Simulation summary

According to PET-OMat-S (machine-learned potential), BaS3 in #113 has a conventional cell volume (8 atoms) of 206.6 Å³ and a volume per atom of 25.82 Å³.
At the r2SCAN level, AuGaHfO3 in R-3m shows a unit cell volume (hexagonal axes) of 505.8 Å³, a number of atoms in the cell of 36 and a volume per atom of 14.05 Å³.
According to PET-OMAD-S+D3(BJ) (machine-learned potential), HfF2I2 in #65 has a volume of the conventional unit cell (Z = 2) of 293.4 Å³ and a volume per atom of 29.34 Å³.
At the PET-MAD-S 1.6+D3(BJ) (machine-learned potential) level, ScHI2 in #63 shows a unit-cell volume of 375.4 Å³ and a number of formula units Z of 4.
According to SevenNet-l3i5 (machine-learned potential), Pb2TiSnO6 in #25 has a unit-cell volume (10 atoms) of 137.9 Å³.
According to optB88-vdW, 3R-WS2 in #160 has a cell volume V (hexagonal axes, Z = 3) of 165.8 Å³.
According to PBEsol, NaPSe2 in #166 has a conventional cell volume (hexagonal axes) of 253.5 Å³ and a number of atoms in the cell of 12.
At the PET-OMat-S (machine-learned potential) level, AuAsTe4 in #12 shows a cell volume V (12 atoms) of 334.1 Å³ and a volume per atom of 27.84 Å³.
According to PET-MAD-S 1.6 (machine-learned potential), SiS2 in #194 has a unit cell volume of 455.5 Å³ and a number of formula units Z of 4.
At the r2SCAN+rVV10 level, Ag2MgSiSe4 in #121 shows a conventional cell volume (16 atoms) of 397.0 Å³.
According to LDA, Cs2SnBr6 in Fm-3m has a unit-cell volume of 1166 Å³ and a number of formula units Z of 4.
According to LDA, Ga5AgS8 in #216 has a unit cell volume of 1040 Å³, a number of atoms in the cell of 56 and a volume per atom of 18.57 Å³.
At the r2SCAN+U level, Li5Cu6(P2O7)4 in #2 shows a volume of the conventional unit cell (Z = 1) of 503.8 Å³ and a volume per atom of 10.72 Å³.
At the PET-OMAD-S+D3(BJ) (machine-learned potential) level, Mo4S3Se5 in Pm shows a volume of the unit cell of 214.3 Å³, a number of formula units Z of 1 and a volume per atom of 17.86 Å³.
According to PBEsol, CsHgNO3Cl2 in #194 has a unit cell volume of 347.1 Å³ and a number of atoms in the cell of 16.
At the r2SCAN level, Sr4SnO6 in #167 shows a unit cell volume (hexagonal axes) of 1027 Å³ and a number of atoms in the cell of 66.
According to r2SCAN, ThHfN2 in R-3m has a volume of the unit cell (hexagonal axes) of 168.6 Å³, a number of formula units Z of 3 and a volume per atom of 14.05 Å³.
At the PBE level, LuGaGe in #187 shows a unit cell volume of 60.18 Å³ and a number of atoms in the cell of 3.
According to MACE-MPA-0 (machine-learned potential), Fe4Co5 in #139 has a volume of the unit cell of 208.9 Å³ and a number of formula units Z of 2.
At the PBEsol level, hcp Au in P63/mmc shows a conventional cell volume of 34.06 Å³, a number of atoms in the cell of 2 and a volume per atom of 17.03 Å³.
At the r2SCAN level, BiO2 in P42/mnm shows a volume of the unit cell (6 atoms) of 92.04 Å³ and a volume per atom of 15.34 Å³.
At the r2SCAN level, Pb3O2Se in #63 shows a unit cell volume (24 atoms) of 594.2 Å³.
At the PBEsol level, TaN in #194 shows a unit cell volume (Z = 2) of 42.49 Å³.
According to r2SCAN, Sc2Pt2Al in #15 has a unit cell volume of 365.4 Å³ and a number of formula units Z of 4.